Simulation summary

formula  space group  system  theory  Np IS vs. NpAl2 [mm/s]
NpSrTlBr6  P-31c  Np-237 Mossbauer data  DFT-r2SCAN  29
NpCu2Rb2Te4  C2/m  Np-237 Mossbauer data  r2SCAN+rVV10  9
NpUSr2N6  C2/m  Np-237 Mossbauer data  DFT-r2SCAN  -74
Np3PbCs2S8  R3m  Np-237 Mossbauer data  r2SCAN+rVV10  -3
RbIn2NpBr6  R3  237Np Mössbauer spectrum  DFT-r2SCAN  29
NpPdHg2O6  C2/m  Np-237 Mossbauer data  DFT-r2SCAN  -56
Np3CeK3S8  R-3m  Np-237 Mossbauer data  r2SCAN+rVV10  15
NpOSe  P4/nmm  Np-237 Mossbauer data  DFT-r2SCAN  1